Simulation summary

We ran r²SCAN on CsCl-type ZnTb and found that its plasma frequency is 4.20 eV, its rms Fermi velocity is 4.04 ×10⁵ m/s, its resistivity times mean free path is 12.4 ×10⁻¹⁶ Ω m² and its spin polarisation of current is -7 %.

We ran r²SCAN on FeIr2 (space group Cm) and found that its plasma frequency is 4.22 eV, its rms Fermi velocity is 3.55 ×10⁵ m/s, its resistivity times mean free path is 11.5 ×10⁻¹⁶ Ω m², its lowest plasma frequency is 2.47 eV, its highest plasma frequency is 5.82 eV and its resistivity times mean free path along best axis is 6.76 ×10⁻¹⁶ Ω m².

We ran r²SCAN on Sc<sub>2</sub>YCa (space group P4mm) and found that its plasma frequency is 1.90 eV, its rms Fermi velocity is 3.20 ×10⁵ m/s, its resistivity times mean free path is 45.0 ×10⁻¹⁶ Ω m², its lowest plasma frequency is 1.26 eV, its highest plasma frequency is 2.15 eV and its resistivity times mean free path along best axis is 36.0 ×10⁻¹⁶ Ω m².

We ran r²SCAN on SnZn<sub>4</sub>Sr<sub>2</sub>Ge<sub>3</sub> (space group P-4m2) and found that its plasma frequency is 4.82 eV, its rms Fermi velocity is 10.5 ×10⁵ m/s, its resistivity times mean free path is 24.2 ×10⁻¹⁶ Ω m², its lowest plasma frequency is 1.23 eV, its highest plasma frequency is 5.84 eV and its resistivity times mean free path along best axis is 16.8 ×10⁻¹⁶ Ω m².

When Al<sub>4</sub>Ga<sub>2</sub>Ag<sub>3</sub> (space group P-1) is calculated with r²SCAN, the plasma frequency is 7.68 eV, the rms Fermi velocity is 11.1 ×10⁵ m/s, the resistivity times mean free path is 9.75 ×10⁻¹⁶ Ω m², the lowest plasma frequency is 7.06 eV, the highest plasma frequency is 8.18 eV and the resistivity times mean free path along best axis is 8.91 ×10⁻¹⁶ Ω m².

We ran r²SCAN on SnPt<sub>2</sub>Ca<sub>2</sub> (space group Immm) and found that its plasma frequency is 4.44 eV, its rms Fermi velocity is 6.00 ×10⁵ m/s, its resistivity times mean free path is 17.3 ×10⁻¹⁶ Ω m², its lowest plasma frequency is 2.56 eV, its highest plasma frequency is 6.78 eV and its resistivity times mean free path along best axis is 8.33 ×10⁻¹⁶ Ω m².

When AlPt<sub>3</sub>Ca<sub>2</sub> (space group R-3m) is calculated with r²SCAN, the plasma frequency is 4.04 eV, the rms Fermi velocity is 5.52 ×10⁵ m/s, the resistivity times mean free path is 17.7 ×10⁻¹⁶ Ω m², the lowest plasma frequency is 4.00 eV, the highest plasma frequency is 4.10 eV and the resistivity times mean free path along best axis is 16.6 ×10⁻¹⁶ Ω m².

We ran r²SCAN on SnAlZn<sub>11</sub> (space group C2/m) and found that its plasma frequency is 6.63 eV, its rms Fermi velocity is 9.72 ×10⁵ m/s, its resistivity times mean free path is 11.8 ×10⁻¹⁶ Ω m², its lowest plasma frequency is 6.12 eV, its highest plasma frequency is 7.27 eV and its resistivity times mean free path along best axis is 10.3 ×10⁻¹⁶ Ω m².